First-principles data

compound & symmetry & functional & remark & highest zone-center phonon [cm-1] \\
\hline
Sr$_{2}$HFCl$_{2}$ & P-4m2 & optPBE-vdW & without LO-TO splitting & 886 \\